ZrHfRu2 [Fm-3m]
functional: HISS
unit cell volume (16 atoms): 270.7 Å³